Simulation summary

When orthorhombic LaPt$_2$Si (space group Cmcm) is calculated with r2SCAN, the PDOS(E$_F$) of lanthanum 5d orbitals per eV per atom of La is 0.69, the PDOS(E$_F$) of lanthanum 4f orbitals per eV per atom of La is 0.098, the PDOS(E$_F$) of platinum 5d orbitals per eV per atom of Pt is 0.33 and the PDOS(E$_F$) of silicon 3p orbitals per eV per atom of Si is 0.43.
We ran r2SCAN+rVV10 on triclinic C$_{14}$H$_{16}$AuS$_6$ (space group P$\bar{1}$) and found that its PDOS(E$_F$) of gold 5d orbitals per eV per atom of Au is 0.067, its PDOS(E$_F$) of carbon 2p orbitals per eV per atom of C is 0.058, its PDOS(E$_F$) of hydrogen 1s orbitals per eV per atom of H is 0.002 and its PDOS(E$_F$) of sulfur 3p orbitals per eV per atom of S is 0.20.
We ran r2SCAN on orthorhombic AlMn$_5$ (space group Cmmm) and found that its PDOS(E$_F$) of manganese 3d orbitals per eV per atom of Mn is 0.52 and its PDOS(E$_F$) of aluminum 3p orbitals per eV per atom of Al is 0.30.
We ran r2SCAN on La2MnIr3 (space group R-3m) and found that its PDOS(E$_F$) of lanthanum 5d orbitals per eV per atom of La is 0.51, its PDOS(E$_F$) of lanthanum 4f orbitals per eV per atom of La is 0.075, its PDOS(E$_F$) of manganese 3d orbitals per eV per atom of Mn is 0.53 and its PDOS(E$_F$) of iridium 5d orbitals per eV per atom of Ir is 0.42.